First-principles data

With SOGGA, we obtain for Al4P3Sb in R3m (+2.4% axial strain in the [0001] direction) a density of states within about 0.2 eV of the Fermi level of 0.093 states/eV per atom, an energy relative to the unstrained cell of 4.908 meV/atom and a uniaxial stress, positive in tension of 2.921 GPa.

Calculations on the (101) surface of WNi3Zn2 in P4/mmm (5.1 Å film) with r2SCAN+SOC yield a density of states within about 0.2 eV of the Fermi level of 0.732 states/eV per atom.

Calculations on the titanium silicide Ti3Si in Pmmn with PBEsol yield a density of states within about 0.2 eV of the Fermi level of 0.752 states/eV per atom.

Calculations on CrMoRu6 intermetallic in P-6m2 (uniaxially strained by +3% along [11-20], zero transverse strain) with r2SCAN yield a density of states within about 0.2 eV of the Fermi level of 1.079 states/eV per atom, an energy relative to the unstrained cell of 18.60 meV/atom and a uniaxial stress, positive in tension of 13.83 GPa.

Calculations on Sc3GeN in Pm-3m with PBEsol yield a density of states within about 0.2 eV of the Fermi level of 0.568 states/eV per atom.

Calculations on VPd6In intermetallic in P4/mmm with HISS yield a density of states within about 0.2 eV of the Fermi level of 0.425 states/eV per atom, a spin polarisation near the Fermi level of -19.83 % and a largest spin moment on one atom of 2.361 μB.

With HSE06, we obtain for the (100) surface of LaPt3Sb in I4mm (8.3 Å film) a density of states within about 0.2 eV of the Fermi level of 0.452 states/eV per atom.

Calculations on Cu2Al3 in I4/mmm with rSCAN yield a density of states within about 0.2 eV of the Fermi level of 0.320 states/eV per atom.

With WC, we obtain for CrB-type scandium monosilicide (-1% axial strain in the [010] direction) a density of states within about 0.2 eV of the Fermi level of 0.533 states/eV per atom and a mean Fermi velocity of 4.206 10⁵ m/s.

Calculations on the (100) surface of BaScAu in P4/nmm (14.5 Å film) with r2SCAN+D3(BJ)-ATM yield a density of states within about 0.2 eV of the Fermi level of 1.345 states/eV per atom.

Calculations on a (100) slab of CrFe2Pd8 intermetallic in C2/m (13.2 Å thick) with rMS-RPBEl (remark: not the ground state) yield a density of states within about 0.2 eV of the Fermi level of 0.846 states/eV per atom, a spin polarisation near the Fermi level of -4.45 % and a largest spin moment on one atom of 3.469 μB.

With mBEEF, we obtain for a (11-20) slab of lanthanum iridium germanide LaIrGe in P63/mmc (8.5 Å thick) a density of states within about 0.2 eV of the Fermi level of 0.598 states/eV per atom.

With BLYP, we obtain for Ti4Pd intermetallic in I4/mmm a density of states within about 0.2 eV of the Fermi level of 1.406 states/eV per atom.

With LDA, we obtain for CoRuAu2 in I-4m2 (on the lattice of RuRhAu2) a density of states within about 0.2 eV of the Fermi level of 1.132 states/eV per atom, a mean Fermi velocity of 2.409 10⁵ m/s, a spin polarisation near the Fermi level of -25.65 % and a largest spin moment on one atom of 1.743 μB.

With PBEsol, we obtain for V2Ti2CN3 in Pm a density of states within about 0.2 eV of the Fermi level of 0.380 states/eV per atom, a shear modulus (Hill average) of 206.6 GPa, a Young's modulus (Hill average) of 506.7 GPa, a Poisson's ratio (Hill average) of 0.226, a longitudinal speed of sound in a polycrystal of 10.02 km/s and a transverse speed of sound in a polycrystal of 5.958 km/s.

Calculations on CuMg3S3Se in Cm (constrained to the Mg3CdS3Se lattice) with PBEsol yield a density of states within about 0.2 eV of the Fermi level of 0.587 states/eV per atom.